Simulation summary

compound; symmetry; functional; d_NN(Ga–Ga) [Å]; shortest Zr–Ga distance [Å]; shortest La–Ga distance [Å]
LaZr2Ga2; I4/mmm; DFT (r2SCAN); 2.54; 2.88; 3.34